Calculated properties

crystal & space group & functional & unit cell volume (8 atoms) [Å³] & volume per atom [Å³] \\
\hline
PbGe$_6$Si & P3m1, trigonal & LDA & 193.1 & 24.13 \\